Calculations on SnHgCu$_2$SSe$_3$ (Cm) with r2SCAN yield a cell volume (Z = 2) of 381.3 Å³.
Calculations on scandium indium nitride (ScInN$_2$) (I4$_1$/amd) with PET-MAD-S 1.6 (machine-learned potential) yield a cell volume of 191.1 Å³, a number of formula units Z of 4 and a volume per atom of 11.94 Å³.
With PBEsol, we obtain for TaCr2Mn (F-43m) a cell volume of 200.5 Å³, a number of formula units Z of 4 and a volume per atom of 12.53 Å³.
With revPBE, we obtain for gallium(III) antimonide a cell volume (8 atoms) of 245.1 Å³ and a volume per atom of 30.64 Å³.
With PBEsol, we obtain for InB$_3$As$_2$Sb$_2$ (P$\bar{4}$m2) a cell volume (Z = 1) of 151.4 Å³.
Calculations on Zr3Sn (Pm-3m) with HISS yield a cell volume (Z = 1) of 89.08 Å³ and a volume per atom of 22.27 Å³.
With HSE06+D3, we obtain for high-temperature germanium disulphide a cell volume of 1185 Å³, a number of atoms in the cell of 48 and a volume per atom of 24.68 Å³.
Calculations on lead bismuth telluride (PbBi$_2$Te$_4$) (C2/m) with GFN1-xTB (tight binding) yield a cell volume (14 atoms) of 423.6 Å³.
Calculations on HgTeSe$_2$ (P2$_1$/c) with r2SCAN+rVV10 yield a cell volume (Z = 4) of 463.4 Å³.
With SevenNet-l3i5 (machine-learned potential), we obtain for intermetallic FeTl$_5$Cd (Ama2) (remark: doubtful: it relaxed to a cell whose proportions differ from the given one's by over 8%) a cell volume of 770.0 Å³ and a number of formula units Z of 4.
With r2SCAN, we obtain for Ga$_3$In$_2$N$_3$As$_2$ (R3m) a cell volume (hexagonal axes, 30 atoms) of 518.9 Å³ and a volume per atom of 17.30 Å³.
Calculations on Bi$_4$S$_3$Te$_3$ (Cm) with PET-MAD-S 1.6+D3(BJ) (machine-learned potential) yield a cell volume (20 atoms) of 601.6 Å³ and a volume per atom of 30.08 Å³.
With LDA, we obtain for Mg$_3$SbH$_3$ (Pm$\bar{3}$m) a cell volume (Z = 1) of 139.1 Å³.
With r2SCAN, we obtain for silicon(IV) oxide (I$\bar{4}$3m) a cell volume of 677.5 Å³ and a number of formula units Z of 12.
Calculations on MoMn2C (Pnma) with r2SCAN yield a cell volume (Z = 4) of 174.1 Å³.
Calculations on cadmium tin oxide (CdSn$_3$O$_4$) (P4mm) with rev-vdW-DF2 yield a cell volume of 137.8 Å³ and a number of atoms in the cell of 8.
With PET-OMat-S (machine-learned potential), we obtain for Pb$_7$SSe$_3$Te$_3$ (Cm) a cell volume (28 atoms) of 897.5 Å³.
With PBE, we obtain for intermetallic LiAg$_2$Al (Fm$\bar{3}$m) a cell volume (16 atoms) of 255.0 Å³.
Calculations on half-Heusler lithium zinc antimonide with r2SCAN+rVV10 yield a cell volume (12 atoms) of 251.8 Å³.
With PBEsol, we obtain for TaLa$_2$SbO$_8$ (C2) a cell volume of 328.1 Å³ and a number of atoms in the cell of 24.
Calculations on ε-titanium(II) oxide with r2SCAN yield a cell volume (Z = 3) of 61.56 Å³.
With PBEsol, we obtain for intermetallic Co$_8$IrAg$_2$Cu (Pm) a cell volume of 143.2 Å³, a number of atoms in the cell of 12 and a volume per atom of 11.93 Å³.
Calculations on SnGeS$_4$ (P$\bar{4}$2$_1$m) with MACE-MPA-0+D3(BJ) (machine-learned potential) yield a cell volume of 255.3 Å³ and a number of formula units Z of 2.
With PBE, we obtain for gold a cell volume (4 atoms) of 73.36 Å³.
With SevenNet-l3i5 (machine-learned potential), we obtain for intermetallic MgNiIn (I4mm) a cell volume (6 atoms) of 100.6 Å³.
With rVV10, we obtain for gold indium gallium telluride (Au$_2$InGaTe$_4$) (P1) a cell volume of 252.2 Å³, a number of formula units Z of 1 and a volume per atom of 31.52 Å³.
Calculations on CaSiO3 (Cmcm) with PBEsol yield a cell volume of 186.4 Å³, a number of formula units Z of 4 and a volume per atom of 9.320 Å³.
With HSE06, we obtain for magnesium zinc tungsten nitride (MgZn$_2$WN$_4$) (I$\bar{4}$2m) a cell volume of 199.1 Å³ and a number of formula units Z of 2.
With CHGNet 0.3.0 (machine-learned potential), we obtain for indium gallium zinc oxide (R3m) a cell volume (hexagonal axes, 21 atoms) of 255.6 Å³.
With SevenNet-l3i5 (machine-learned potential), we obtain for Ti3VMo4Pd4 (P-1) a cell volume (Z = 2) of 374.8 Å³.
With vdW-DF2, we obtain for barium sulphite (P2$_1$/m) a cell volume (10 atoms) of 174.5 Å³ and a volume per atom of 17.45 Å³.
Calculations on Ag$_3$Ca$_3$SbP$_2$ (P$\bar{6}$) with PBEsol yield a cell volume (Z = 1) of 186.6 Å³ and a volume per atom of 20.73 Å³.